Calculated properties

Q: What does HSEsol give for Al$_{16}$Pb$_{7}$CaTe$_{32}$ (I422)?
A: The volume of the conventional unit cell is 3466 Å³ and the number of formula units Z is 2.

Task: estimate the SevenNet-0 (machine-learned potential) result for Sb$_{3}$Ga$_{2}$P$_{2}$As$_{3}$ (Cm) (remark: doubtful: it relaxed to a cell whose proportions differ from the given one's by over 8%).
Answer: volume of the conventional unit cell (20 atoms) 537.6 Å³ and volume per atom 26.88 Å³

Task: estimate the r²SCAN+U result for Mg$_{3}$W$_{2}$O$_{10}$ (C2/c).
Answer: volume of the conventional unit cell (Z = 4) 676.2 Å³ and volume per atom 11.27 Å³

Task: estimate the GGA-PBEsol result for RbCuSe (P-6m2).
Answer: volume of the conventional unit cell (3 atoms) 75.71 Å³

Q: What does PET-MAD-S 1.6 (machine-learned potential) give for TiZr2Ta5Si4 (Cmm2)?
A: The volume of the conventional unit cell (Z = 2) is 400.1 Å³.

Task: estimate the GGA-PBEsol result for Nb$_{2}$TaTi$_{3}$C$_{6}$ (P$\bar{6}$m2).
Answer: volume of the conventional unit cell (12 atoms) 136.6 Å³ and volume per atom 11.39 Å³

Task: estimate the r²SCAN result for Ni$_{4}$TiH (Cmmm).
Answer: volume of the conventional unit cell 232.6 Å³ and number of atoms in the cell 24

Task: estimate the r²SCAN+rVV10 result for Zn$_{16}$Mg$_{2}$P$_{6}$Se$_{9}$ (F222).
Answer: volume of the conventional unit cell 2713 Å³ and number of formula units Z 4

Q: What does GGA-PBEsol give for B2 AlNi (Pm$\bar{3}$m)?
A: The volume of the conventional unit cell (2 atoms) is 23.55 Å³ and the volume per atom is 11.78 Å³.

Task: estimate the r²SCAN result for Zn$_{4}$MgS$_{5}$ (R3m).
Answer: volume of the conventional unit cell (hexagonal axes) 605.0 Å³ and number of atoms in the cell 30

Task: estimate the MACE-MPA-0 (machine-learned potential) result for CuFe$_{2}$MnN (P4/mmm).
Answer: volume of the conventional unit cell (Z = 1) 54.75 Å³

Q: What does r²SCAN+rVV10 give for Be$_{2}$PH (P2$_{1}$/m)?
A: The volume of the conventional unit cell is 88.00 Å³ and the number of formula units Z is 2.

Q: What does r²SCAN give for Pd$_{3}$Sb$_{2}$Se$_{2}$ (P$\bar{3}$m1)?
A: The volume of the conventional unit cell (7 atoms) is 144.8 Å³ and the volume per atom is 20.69 Å³.

Task: estimate the HSEsol result for Ba$_{24}$IrSb$_{7}$B$_{8}$O$_{24}$ (P$\bar{3}$m1).
Answer: volume of the conventional unit cell 1505 Å³, number of formula units Z 1 and volume per atom 23.51 Å³

Task: estimate the PET-OMat-S (machine-learned potential) result for MoCrC$_{2}$ (P4/mmm).
Answer: volume of the conventional unit cell (Z = 1) 38.74 Å³

Q: What does GGA-PBEsol give for Cu2InMnSe4 (I-42m)?
A: The volume of the conventional unit cell is 361.2 Å³, the number of atoms in the cell is 16 and the volume per atom is 22.58 Å³.

Q: What does r²SCAN give for Li$_{2}$SiS$_{3}$ (Cmc2$_{1}$)?
A: The volume of the conventional unit cell is 469.7 Å³ and the number of atoms in the cell is 24.

Q: What does GGA-PBEsol give for Sn$_{2}$MgO$_{3}$ (Cmc2$_{1}$)?
A: The volume of the conventional unit cell (Z = 4) is 406.8 Å³ and the volume per atom is 16.95 Å³.

Q: What does PET-OMAD-S (machine-learned potential) give for Nb$_{4}$AsP$_{3}$ (Cm)?
A: The volume of the conventional unit cell is 511.6 Å³ and the number of formula units Z is 4.

Q: What does PET-OMAD-S (machine-learned potential) give for Ti6AlPb (P-6m2)?
A: The volume of the conventional unit cell is 136.7 Å³ and the number of atoms in the cell is 8.

Task: estimate the PET-OMat-S (machine-learned potential) result for Sn$_{2}$FeMnLa (I$\bar{4}$m2) (remark: not the ground state).
Answer: volume of the conventional unit cell (Z = 2) 224.2 Å³ and volume per atom 22.42 Å³

Task: estimate the rev-vdW-DF2 result for Zr$_{4}$S$_{3}$Se$_{5}$ (P3m1).
Answer: volume of the conventional unit cell 289.2 Å³ and number of formula units Z 1

Task: estimate the PET-OMat-S (machine-learned potential) result for GaZn$_{3}$La$_{4}$ (R$\bar{3}$m).
Answer: volume of the conventional unit cell (hexagonal axes) 640.2 Å³, number of atoms in the cell 24 and volume per atom 26.67 Å³

Task: estimate the r²SCAN result for HgPt (P4/mmm).
Answer: volume of the conventional unit cell 35.20 Å³ and number of formula units Z 1